Cu13MoSi3S16 in P-43n | HSE06 | calculated band gap 0.00 eV
intermetallic W3Ni2Ir2 in Cmmm, no. 65 | r2SCAN | bare plasma frequency ωpl 5.20 eV | RMS Fermi velocity 5.12 ×10⁵ m/s | ρ·λ 10.0 ×10⁻¹⁶ Ω m² | minimum plasma energy ħω_p 3.05 eV | highest plasma frequency ωp in any direction 6.57 eV | resistivity × MFP along the best axis 6.40 ×10⁻¹⁶ Ω m²
cesium osmium bromide (CsOsBr6) in R-3m, no. 166, at 1 GPa | HSE06 | ΔV/V0 -9.526 %
Zn4SeS3(11-20) surface in R3m, no. 160, Zn4SeS3 termination above Zn4SeS3, from the bulk band edges | HSE06 | E_vac − E_VBM 6.29 eV
intermetallic SrMgAg4Sn2 in R-3m, no. 166 | r2SCAN | interband part of Im ε(ω) at a photon energy of 0.5 eV 27 | interband part of Im ε(ω) at a photon energy of 0.75 eV 22 | interband part of Im ε(ω) at a photon energy of 1 eV 32 | interband part of Im ε(ω) at a photon energy of 1.25 eV 33 | interband part of Im ε(ω) at a photon energy of 1.5 eV 25 | interband part of Im ε(ω) at a photon energy of 2 eV 21
intermetallic Zr4AuZn3 in Pmm2, no. 25 | r2SCAN | average QTAIM charge of Zr 1.21 e | average QTAIM charge of Au -1.75 e | average QTAIM charge of Zn -1.03 e
Sc4Ni3Cu in P4/mmm | r2SCAN | worst-axis ρ0λ 17.0 ×10⁻¹⁶ Ω m²
SrGeSSe in P4/mmm, no. 123 | HSE06 | calculated smallest valence-to-conduction band gap at the same k-point 1.084 eV
AgSbSn in Amm2, no. 38 | PBEsol | near-Fermi-level density of states (DOS, window half-width ≈ 0.2 eV) 0.377 states/eV per atom | mean Fermi speed 9.652 10⁵ m/s | polarization-averaged intraband plasma energy 7.204 eV | product of resistivity and electron mean free path, averaged over directions 11.02 10⁻¹⁶ Ω m²
La3CuSiS7 in P63, Cu on Si's site | HSE06 (remark: further charges may be stable) | charge-state transition level (0/2−) referenced to the VBM 1.04 eV | charge-state transition level (0/2−) under the CBM 1.63 eV | charge-state transition level (2−/3−) referenced to the VBM 1.62 eV | charge-state transition level (2−/3−) under the CBM 1.05 eV
amorphous Sb16As14Se70 | r²SCAN+rVV10 (remark: a learned potential made the glass; this method failed its lab check; its conductivities tend to be low) | harmonic Allen-Feldman heat conductivity at 300 K 0.145 W/(m K) | Dth at 300 K 0.108 mm²/s
indium aluminum phosphide (InAlP2) in I-42d, no. 122, vanadium incorporated on the In sublattice | r²SCAN with HSE06 band edges | emission FWHM at 300 K for hole capture in charge state -1 0.24 eV
CuTaVO6 in P21/c | r2SCAN | magnetic moment 0.00 μ_B/atom
ruthenium contact on AlGaSb2 (001) | r²SCAN with HSE06 band edges (remark: this method failed a lab check: a barrier's change between two contacts on one III–V crystal; this method failed a lab check: a barrier's change between two nitrides or other such compounds on Si or Ge) | Schottky barrier to the conduction band 0.598 eV | Schottky barrier to the valence band 0.250 eV
aluminum niobium oxide (AlNb3O6) in R-3, no. 148 | r2SCAN | density 5.30 g/cm³ | decomposition energy ΔEd (compound minus competing phases) 52 meV per atom
hR24-WB3 in R-3m, (11-23) surface | r2SCAN | work function 4.87 eV